Simulation summary

DFT (r2SCAN) predicts that fluorite-type In$_2$Pt has an average linear CTE at 1000 K of 12.1 10⁻⁶/K and an average linear CTE at 1300 K of 12.2 10⁻⁶/K. DFT (r2SCAN) gives YBO3 in Cmcm an average linear CTE at 100 K of 2.8 10⁻⁶/K, an average linear CTE at 200 K of 5.3 10⁻⁶/K, an average linear CTE at 300 K of 6.7 10⁻⁶/K, an average linear CTE at 400 K of 7.5 10⁻⁶/K, an average linear CTE at 500 K of 8.0 10⁻⁶/K and an average linear CTE at 700 K of 8.5 10⁻⁶/K. r²SCAN+U predicts that rhombohedral bismuth ferrite in R3c, rhombohedral has an average linear CTE at 100 K of 5.8 10⁻⁶/K, an average linear CTE at 200 K of 8.0 10⁻⁶/K, an average linear CTE at 300 K of 9.0 10⁻⁶/K, an average linear CTE at 400 K of 9.5 10⁻⁶/K, an average linear CTE at 500 K of 9.8 10⁻⁶/K and an average linear CTE at 700 K of 10.0 10⁻⁶/K. In the lab, BiFeO3 (R3c) shows a linear thermal expansion coefficient of 19 10⁻⁶/K (out-of-plane, polycrystalline film under in-plane compressive stress from Si substrate, XRD lattice spacing). DFT (r2SCAN) predicts that alpha-Ta5Si3 in I4/mcm has an average linear CTE at 100 K of 3.4 10⁻⁶/K, an average linear CTE at 200 K of 5.1 10⁻⁶/K, an average linear CTE at 300 K of 5.8 10⁻⁶/K, an average linear CTE at 400 K of 6.1 10⁻⁶/K, an average linear CTE at 500 K of 6.2 10⁻⁶/K and an average linear CTE at 700 K of 6.4 10⁻⁶/K. Experimentally, it has a linear thermal expansion coefficient of 5.5 10⁻⁶/K (T2, along a, 293 to 1273 K).